DFT results

| Compound | Space group | System | Functional | Remark | Result | experiment |
|---|---|---|---|---|---|---|
| ZnAlSn$_2$As$_4$ | I$\bar{4}$2m, No. 121 | - | r2SCAN+rVV10 | - | optical absorption per unit volume of a small spherical particle in water between 400 and 700 nm 6.0 μm²/μm³; optical absorption per unit volume of a small spherical particle in water between 700 and 1350 nm 11 μm²/μm³ | - |
| BiRhTiO6 | P312 | - | r2SCAN | - | DOS at the Fermi level (SOC included) 0.30 per eV per atom | - |
| cobalt arsenide sulfide | P2$_1$3, No. 198 | - | revTPSS | doubtful: it includes the strain energy of another functional's geometry | total energy with respect to the Pca21 structure 4.51 meV per atom | - |
| chalcopyrite silver selenogallate | I$\bar{4}$2d, No. 122 | - | rev-vdW-DF2 | - | bulk elastic modulus 54 GPa | bulk modulus 54.8 GPa (chalcopyrite) |
| MgHgO$_2$ | R$\bar{3}$m, No. 166 | Hg vacancy defect | r2SCAN with HSE06 band edges | - | transition level ε(2+/1+) measured from the VBM 0.35 eV; transition level ε(2+/1+) measured down from the CBM 2.87 eV; transition level ε(1+/0) measured from the VBM 1.81 eV; transition level ε(1+/0) measured down from the CBM 1.41 eV; transition level ε(0/1-) measured from the VBM 2.42 eV; transition level ε(0/1-) measured down from the CBM 0.79 eV | - |
| CaBi$_6$O$_4$(PO$_4$)$_4$ | P$\bar{1}$, No. 2 | electron carriers | r2SCAN + spin-orbit coupling | - | S (600 K, doping 1e+18 cm⁻³) -725 μV/K; S (600 K, doping 1e+19 cm⁻³) -526 μV/K; S (600 K, doping 1e+20 cm⁻³) -328 μV/K; S (600 K, doping 1e+21 cm⁻³) -131 μV/K | - |
| Sc$_4$PSe$_3$ | Cmmm, No. 65 | - | r2SCAN | - | unscreened Drude plasma energy 3.68 eV; minimum principal-axis bare plasma energy ħω_p,min 3.26 eV; lowest plasmon frequency 18.21 eV; plasmonic figure of merit −ε′/ε″ at 633 nm 0.04; solar absorptance of an opaque sample 54 %; daylight transmission at 10 nm thickness 69 % | - |
| CoNi$_5$ | Cmmm, No. 65 | - | r2SCAN | - | spectral width of the indefinite-permittivity range 0.00 eV; average interband contribution to Im(ε) in the 800–2500 nm range 37 | - |
| alpha-quartz silicon(IV) oxide | - | - | HSE06 | - | calculated VBM–CBM gap 7.78 eV | band gap 9.0 eV (quartz, approximate) |
| La$_2$Ir$_3$GaSi$_4$ | P$\bar{4}$m2, No. 115 | - | r2SCAN | - | shear modulus 41.2 GPa; tensile modulus 113 GPa; lateral contraction ratio ν 0.38; ρ 9.57 g/cc; bulk modulus −V(∂P/∂V) 151 GPa; universal anisotropy index (5G_V/G$_R$ + K$_V$/K$_R$ − 6) 0.79 | - |
| 4H-SiC | P63mc | Si on C's site next to interstitial O | HSE06 | the host may rearrange around Si_C–O_i(+4); Si_C–O_i(+4) may not be converged | net spin magnetic moment m$_s$ at defect charge +4 0 μ_B | - |
| Si(111) contacted by Hf$_2$Si, with Se segregated at the interface | - | - | r2SCAN with HSE06 band edges | this method failed its lab check | φ$_{Bn}$ 0.33 eV; φ$_{Bp}$ 0.79 eV | - |